First-principles data

At the r2SCAN+rVV10 with HSE06 band edges level, the vanadium self-interstitial in orthorhombic O5V2 [Pmmn, #59] (in the growth limit that most favours this defect) shows a formation energy with Fermi level at valence band top (charge +5) of -7.97 eV, a formation energy with Fermi level at valence band top (charge +4) of -6.49 eV and a formation energy with Fermi level at valence band top (charge +3) of -5.16 eV.

At the r2SCAN with HSE06 band edges level, a Rh-on-Si substitution (Rh_Si) in alpha-N4Si3 [P31c, #159] (6c site (0.08, 0.51, 0), most favorable growth conditions for this defect) shows a formation energy with Fermi level at valence band top (charge +1) of 3.89 eV, a formation energy with Fermi level at valence band top (charge 0) of 5.70 eV, a formation energy with Fermi level at valence band top (charge -1) of 8.58 eV, a formation energy with Fermi level at valence band top (charge -2) of 12.69 eV and a formation energy with Fermi level at valence band top (charge -3) of 17.82 eV.

According to r2SCAN+rVV10 with HSE06 band edges, a vacancy on the Ac sublattice (V_Ac) in AcCl3 [P63/m, #176] (in the growth limit that most favours this defect) (remark: further charges may be stable) has a formation energy with Fermi level at valence band top (charge +3) of 3.63 eV, a formation energy with Fermi level at valence band top (charge +2) of 4.04 eV, a formation energy with Fermi level at valence band top (charge +1) of 4.57 eV, a formation energy with Fermi level at valence band top (charge 0) of 5.99 eV, a formation energy with Fermi level at valence band top (charge -1) of 7.29 eV and a formation energy with Fermi level at valence band top (charge -2) of 8.69 eV.

At the r2SCAN+rVV10 with HSE06 band edges level, a vacancy on the Sn sublattice (V_Sn) in AsMgPSn [I212121, #24] (in the growth limit that most favours this defect) (remark: further charges may be stable) shows a formation energy with Fermi level at valence band top (charge -4) of 9.77 eV.

At the r2SCAN+rVV10 with HSE06 band edges level, a vacancy on the Pt sublattice (V_Pt) in Cl6PtRb2 [Fm-3m, #225] (in the growth limit that most favours this defect) shows a formation energy with Fermi level at valence band top (charge +2) of 3.81 eV, a formation energy with Fermi level at valence band top (charge +1) of 4.33 eV, a formation energy with Fermi level at valence band top (charge 0) of 5.22 eV, a formation energy with Fermi level at valence band top (charge -1) of 7.36 eV, a formation energy with Fermi level at valence band top (charge -2) of 10.10 eV and a formation energy with Fermi level at valence band top (charge -3) of 14.05 eV.

According to r2SCAN with HSE06 band edges, Cu on the Ga site (Cu_Ga) in AsCuGa2S2 [I-4m2, #119] (in the growth limit that most favours this defect) (remark: further charges may be stable) has a formation energy with Fermi level at valence band top (charge -2) of 2.14 eV.

According to r2SCAN+rVV10 with HSE06 band edges, O on As's site in CdIn4As4Se [R3m] (site 3a at 0 0 0.05, in the growth that favours it most) has a formation energy with Fermi level at valence band top (charge +1) of 1.00 eV and a formation energy with Fermi level at valence band top (charge 0) of 1.43 eV.

At the r2SCAN with HSE06 band edges level, a vacancy on the Te sublattice (V_Te) in CuFSrTe [P4/nmm, #129] (in the growth limit that most favours this defect) (remark: further charges may be stable) shows a formation energy with Fermi level at valence band top (charge +2) of 1.76 eV, a formation energy with Fermi level at valence band top (charge +1) of 2.85 eV, a formation energy with Fermi level at valence band top (charge 0) of 2.45 eV, a formation energy with Fermi level at valence band top (charge -1) of 4.27 eV and a formation energy with Fermi level at valence band top (charge -2) of 6.24 eV.